{"compound": "6H-cadmium iodide", "space_group": "#156", "method": "PET-OMAD-S+D3(BJ) (machine-learned potential)", "conventional cell volume [Å³]": 290.7, "number of formula units Z": 3}
{"compound": "Se5 Si1 Y7", "space_group": "#63", "method": "r²SCAN", "unit cell volume (52 atoms) [Å³]": 1285}
{"compound": "Ac5 Ge3", "space_group": "#193", "method": "r²SCAN", "volume of the unit cell (Z = 2) [Å³]": 557.4}
{"compound": "PtSn4-type IrSn4", "method": "GGA-PBE", "unit cell volume [Å³]": 483.8, "number of atoms in the cell": 20, "volume per atom [Å³]": 24.19}
{"compound": "Fe1 Mn1 Ru4 Ti2", "space_group": "#139", "method": "HSE", "volume of the unit cell (16 atoms) [Å³]": 221.4}
{"compound": "titanium ditelluride (TiTe2)", "space_group": "#194", "method": "rev-vdW-DF2", "cell volume [Å³]": 164.6, "number of atoms in the cell": 6, "volume per atom [Å³]": 27.43}
{"compound": "Cu(C10H10N4)(NO3)2", "space_group": "#2", "method": "r²SCAN+rVV10", "unit cell volume [Å³]": 345.5, "number of formula units Z": 1, "volume per atom [Å³]": 10.47}
{"compound": "trigonal Te", "space_group": "P3121", "method": "GGA-PBEsol", "unit cell volume (3 atoms) [Å³]": 96.28, "volume per atom [Å³]": 32.09}